Computed values

At the HISS level, Ru6Ge2Si (P-62m, No. 189) shows a unit-cell volume (Z = 1) of 117.9 Å³.

At the r2SCAN+D4 level, SiO2 (P6322, No. 182) shows a unit-cell volume (Z = 4) of 188.0 Å³.

At the MS0 level, IrAlO4 (Cmmm) shows a unit-cell volume (Z = 2) of 118.3 Å³.

At the r²SCAN level, La3Hg2 (I4/mmm, No. 139) shows a unit-cell volume of 314.3 Å³ and a number of atoms in the cell of 10.

At the r2SCAN+D3(BJ)-ATM level, TiAl7 (Fm-3m, No. 225) shows a unit-cell volume (32 atoms) of 501.0 Å³ and a volume per atom of 15.66 Å³.

According to PET-OMAD-S (machine-learned potential), TaGe (F-43m, No. 216) has a unit-cell volume (8 atoms) of 192.5 Å³.

At the GGA-PBE level, CaPt2CdH (P4/mmm, No. 123) shows a unit-cell volume of 81.70 Å³ and a number of atoms in the cell of 5.

According to GGA-PBEsol, Nb2VW (Fm-3m, No. 225) has a unit-cell volume (Z = 4) of 255.2 Å³ and a volume per atom of 15.95 Å³.

At the r2SCAN+D4 level, Be4Te3O (P-43m) shows a unit-cell volume of 140.3 Å³, a number of atoms in the cell of 8 and a volume per atom of 17.53 Å³.

According to revPBE+D3, CsCl-type LuIr has a unit-cell volume of 36.28 Å³, a number of formula units Z of 1 and a volume per atom of 18.14 Å³.

At the r2SCAN+SOC level, Pd4AuCuSn2 (Pmmm) shows a unit-cell volume (Z = 1) of 129.2 Å³.

At the rev-vdW-DF2 level, CrPC (R-3m, No. 166) shows a unit-cell volume (hexagonal axes) of 195.9 Å³, a number of atoms in the cell of 18 and a volume per atom of 10.88 Å³.